compound & space group & method & energy of formation [eV/atom] \\
\hline
Pb2HfTiO6 & I4mm & r²SCAN & -2.64 \\
Ag2EuGeSi & I4mm, no. 107 & GGA-PBEsol & -0.44 \\